tetragonal AuCu6Pd2Pt3 (I4mm, tetragonal) by SG4 (remark: doubtful: the average over energy may be far from the value at the Fermi level itself, and can even change the other way) → density of states within about 0.4 eV of the Fermi level 0.835 states/eV per atom
tetragonal Mg2Sr (I4_1/amd, tetragonal) by WC → density of states within about 0.4 eV of the Fermi level 0.756 states/eV per atom
orthorhombic Al6CoRh2Ru3 (Cmmm, orthorhombic), neutral vacancy on the Ru sublattice (V_Ru) (site 2 of 2), 36-atom cell by r²SCAN+rVV10 → density of states within about 0.4 eV of the Fermi level 0.419 states/eV per atom
trigonal Al2C4Mo3V3 (P-3m1, trigonal) by SOGGA → density of states within about 0.4 eV of the Fermi level 0.666 states/eV per atom
tetragonal Sb2Sc (P4/nmm, tetragonal) by rVV10 → density of states within about 0.4 eV of the Fermi level 0.593 states/eV per atom
orthorhombic AlMg2Ti (F222, orthorhombic) by PBEsol+SOC → density of states within about 0.4 eV of the Fermi level 1.106 states/eV per atom, largest spin moment on one atom 0.514 μB, largest orbital moment on one atom, in size 0.017 μB
monoclinic B4TaW3 (Cm, monoclinic) by DFT (PBEsol) → density of states within about 0.4 eV of the Fermi level 0.365 states/eV per atom, energy of mixing from WB and TaB in the Cmcm structure -10.17 meV/atom
CsCl-type PdYb, neutral vacancy on the Pd sublattice (V_Pd), 32-atom cell by TASK (remark: doubtful) → density of states within about 0.4 eV of the Fermi level 0.294 states/eV per atom